Simulation summary

[r2SCAN shifted to the HSE06 gap] TaAlBa₂S₆ (R3̄m): computed absorption threshold measured from the band-gap energy = 0.61 eV, optical absorption edge at 10 μm⁻¹ (direct transitions only) = 2.13 eV, α_dir(589 nm) = 8.6 per μm, limiting efficiency of a 0.5-micrometre-thick solar cell based on the direct absorption spectrum = 16.2 %